Computed values

At the TPSS level, Co1 Ir1 Si2 (No. 123) shows a cell volume V (4 atoms) of 47.31 Å³ and a volume per atom of 11.83 Å³.

According to r2SCAN+rVV10, Al1 C5 N5 Os1 (No. 44) has a unit cell volume (Z = 2) of 456.0 Å³.

At the SCAN+rVV10 level, C15 TaV2 (Fd-3m) shows a cell volume of 352.5 Å³, a number of atoms in the cell of 24 and a volume per atom of 14.69 Å³.

At the rev-vdW-DF2 level, B5 Ga1 N3 P3 (No. 156) shows a cell volume of 118.5 Å³ and a number of formula units Z of 1.